First-principles data

Pt5GaSn [No. 123] / r2SCAN meta-GGA / imaginary dielectric function ε2 (interband only) at 3 eV: 14 / imaginary dielectric function ε2 (interband only) at 5 eV: 6.9
SmNiAs [No. 187] / r2SCAN meta-GGA / average QTAIM charge of Sm: 1.62 e / average QTAIM charge of Ni: -0.50 e / average QTAIM charge of As: -1.13 e
VTi3S4Te4 [P3m1] / r2SCAN+rVV10 / formation energy: -1.1 eV per atom
C18H10FeN6Ni [No. 58] / r2SCAN+rVV10 / formation energy: 0.2 eV per atom
KBa2PuO6 [P21/c] / r2SCAN meta-GGA / μ_Pu: 1.17 μB
TaMnAl [No. 166] / r2SCAN meta-GGA / calculated bandgap energy: 0.0 eV
WMoSe3S [No. 187] / r2SCAN+rVV10 / lattice vibrational free energy at 50 K: 41 meV per atom / lattice vibrational free energy at 100 K: 38 meV per atom / lattice vibrational free energy at 200 K: 24 meV per atom / lattice vibrational free energy at 298 K: 0.0 meV per atom / lattice vibrational free energy at 600 K: -114 meV per atom / lattice vibrational free energy at 1000 K: -325 meV per atom
Pt3Pd [No. 221] / HSE06 hybrid DFT / minimum optical phonon frequency ω_min at the Γ point (imaginary modes negative): 127.8 cm-1
TiReS3Se [P3m1] / rVV10 (remark: without LO-TO splitting) / highest-frequency Γ mode without LO–TO splitting: 382 cm-1
Ca3Ni2Si4 [C2/m] / r2SCAN meta-GGA / N(EF): 0.44 per eV per atom
Y5RuRh4H30 [C2/m], double counting: fixed, bands: pbesol, kelvin: 600 / PBEsol+DMFT at 600 K with a fixed double counting / share of the density of states projected onto magnetic ions at the poorer gap edge in dynamical mean-field theory (0 if there is no gap or a wide band sets it): 0.00 %
Sc5Bi4Te [No. 87], (310) slab, top layer Sc5Bi4Te, then Sc5Bi4Te / r2SCAN+rVV10 / E_surf: 0.6 J/m^2